Ba2Au3In4Bi (P-4m2, #115) by r²SCAN -> distance to the convex hull 58 meV per atom, cohesive energy E_c 3.23 eV per atom, electronic density of states at the Fermi level N(E_F) 0.38 per eV per atom, band-structure Sommerfeld coefficient γ_band 8.9 mJ/(mol K²), density 9.15 g/cc, DFT+SOC formation energy -0.606 eV per atom
La2PtGa3 (Pmm2, #25) by r²SCAN -> distance to the convex hull 43 meV per atom, cohesive energy E_c 4.60 eV per atom, electronic density of states at the Fermi level N(E_F) 0.81 per eV per atom, band-structure Sommerfeld coefficient γ_band 11.52 mJ/(mol K²), density 8.03 g/cc, DFT+SOC formation energy -0.923 eV per atom